DFT results

With r²SCAN+U, we obtain for AgVF7 in P2_1/m a volumetric mass density of 3.54 g/cm^3 and a formation energy ΔE_cp relative to the most competing phases of 14 meV atom⁻¹.
With r²SCAN+rVV10, we obtain for SbSeBr in P3m1 a m_e* of 0.37 m0.
Calculations on Li3Al2 in R-3m with PBEsol with the coupling to phonons yield an electronic specific heat coefficient γ of 2.89 mJ/(mol K²).
Calculations on ReCo2Pd2 in P6_3/mmc (u: 7.3, double counting: fixed, kelvin: 600) with PBEsol+DMFT at 600 K with U = 7.3 eV and a fixed double counting, paramagnetic yield a DMFT-calculated electronic gap of the paramagnet of 0.0 eV, a DMFT mass enhancement of 1.9, a Sommerfeld parameter γ per f.u. in dynamical mean-field theory (DMFT) of 25.1 mJ/(mol K²), a largest long-lived local moment along one axis in paramagnetic DMFT of 0.7 μ_B and a largest instantaneous local magnetic moment along one axis from DMFT of 1.63 μ_B.